## orthorhombic BaNiPuS3 (space group Cmcm)
HSE06 results
calculated single-spin-channel band gap: 2.15 eV

## monoclinic Ag2Mn2InS6 (space group C2/m)
HSE06 results
calculated single-spin-channel band gap: 2.37 eV

## YMn7O12 (space group Im-3)
HSE06 results
calculated single-spin-channel band gap: 5.11 eV

## triclinic Li2AgMnBr6 (space group P1)
HSE06 results
calculated single-spin-channel band gap: 4.62 eV